First-principles data

Cs2CuHCl6 in No. 139 was studied in r²SCANh, where its heat of formation equals -1.31 eV/atom.